{"formula": "N3WY", "sg": "No. 15", "xc": "DFT (r2SCAN)", "net magnetic moment [μB/formula unit]": 0.00}
{"formula": "perovskite NO2SrTa", "xc": "hybrid DFT (HSE06)", "net magnetic moment [μB/formula unit]": 0.00}
{"formula": "SnTmZn", "sg": "No. 194", "xc": "hybrid DFT (HSE06)", "remark": "another spin order may be lower", "net magnetic moment [μB/formula unit]": 1.01}
{"formula": "AuGaS2", "sg": "No. 72", "xc": "HSE06+D3", "net magnetic moment [μB/formula unit]": 0.00}
{"formula": "Mn4Fe3Pd", "sg": "Fmmm", "xc": "vdW-DF", "remark": "another spin order may be lower", "net magnetic moment [μB/formula unit]": 12.62}
{"formula": "CaIn2O4", "sg": "Fd-3m", "xc": "r2SCANh", "net magnetic moment [μB/formula unit]": 0.00}
{"formula": "Fe3InSn2", "sg": "No. 191", "xc": "DFT (r2SCAN)", "remark": "not the ground state", "net magnetic moment [μB/formula unit]": 6.56}
{"formula": "VSe", "sg": "P63/mmc", "xc": "LDA (VWN)", "remark": "not the ground state", "net magnetic moment [μB/formula unit]": 2.39}